With EAM (force field), we obtain for WMoCo6 (space group P-6m2) a unit cell volume of 97.35 Å³, a number of formula units Z of 1 and a volume per atom of 12.17 Å³.
Calculations on CdGa2Se2Te2 (space group C2) with PET-OMAD-S (machine-learned potential) yield a conventional cell volume (Z = 2) of 396.7 Å³ and a volume per atom of 28.34 Å³.
With rev-vdW-DF2, we obtain for ZnSnSe2 (space group P-6m2) a unit cell volume of 247.3 Å³, a number of atoms in the cell of 8 and a volume per atom of 30.91 Å³.
With PET-MAD-S 1.6 (machine-learned potential), we obtain for WMoSe6 (space group P4/mmm) a volume of the conventional unit cell of 234.0 Å³ and a number of formula units Z of 1.
Calculations on BeCdZn2S4 (space group I-42m) with DFT (LDA) yield a cell volume V of 294.9 Å³ and a number of atoms in the cell of 16.
With TPSS, we obtain for Zr4N2TeSe (space group P-6m2) a conventional cell volume of 134.6 Å³ and a number of formula units Z of 1.
With DFT (r2SCAN), we obtain for HfPtSi (space group F-43m) a cell volume (12 atoms) of 223.8 Å³.
With PET-OMat-S (machine-learned potential), we obtain for Heusler Rh2CuSn (space group Fm-3m) a unit cell volume of 239.7 Å³, a number of formula units Z of 4 and a volume per atom of 14.98 Å³.
With DFT (r2SCAN), we obtain for MgCd (space group R-3m) a volume of the unit cell (hexagonal axes) of 130.0 Å³ and a number of formula units Z of 3.
Calculations on SnGeSi4 (space group Cm) with DFT (LDA) yield a unit cell volume of 261.5 Å³ and a number of formula units Z of 2.
With DFT (PBEsol), we obtain for Cu2InAlO4 (space group P-3m1) a unit cell volume of 94.36 Å³, a number of atoms in the cell of 8 and a volume per atom of 11.79 Å³.
With DFT (r2SCAN), we obtain for La4MnOS6 (space group P6_3mc) a volume of the unit cell of 537.6 Å³ and a number of atoms in the cell of 24.
Calculations on Nb2CN (space group Imm2) with SOGGA yield a unit cell volume (8 atoms) of 86.86 Å³ and a volume per atom of 10.86 Å³.
With DFT (r2SCAN), we obtain for Bi2SnTe4 (space group R-3m) a unit-cell volume (hexagonal axes) of 736.0 Å³ and a number of atoms in the cell of 21.
Calculations on 2H-WTe2 with optB88-vdW yield a volume of the conventional unit cell of 161.6 Å³ and a number of formula units Z of 2.
Calculations on RbYb2Br5 (space group I4/mcm) with r2SCAN+rVV10 yield a cell volume V of 937.3 Å³ and a number of atoms in the cell of 32.
With r2SCAN+U, we obtain for Ra2CuO3 (space group Immm) a unit cell volume (12 atoms) of 221.5 Å³.
With PET-OMat-S (machine-learned potential), we obtain for V2Ti2O7 (space group C2/m) a unit cell volume of 279.9 Å³, a number of formula units Z of 2 and a volume per atom of 12.72 Å³.
With DFT (PBEsol), we obtain for CdSiN2 (space group I-42d) a conventional cell volume (16 atoms) of 188.2 Å³.
With DFT (r2SCAN), we obtain for TiTaO4 (space group P2_1/c) a unit cell volume (24 atoms) of 269.3 Å³ and a volume per atom of 11.22 Å³.
Calculations on Mg2Cr3TiS8 (space group R-3m) with DFT (r2SCAN) yield a conventional cell volume (hexagonal axes, 42 atoms) of 804.7 Å³.
With DFT (r2SCAN), we obtain for Ti3RhGa2 (space group P4/mmm) a volume of the conventional unit cell of 92.10 Å³, a number of atoms in the cell of 6 and a volume per atom of 15.35 Å³.
Calculations on Ag (space group C2/m) with EAM (force field) yield a volume of the conventional unit cell of 34.20 Å³ and a number of atoms in the cell of 2.
With BLYP, we obtain for cubic LaOF (space group F-43m) a unit-cell volume (Z = 4) of 199.6 Å³.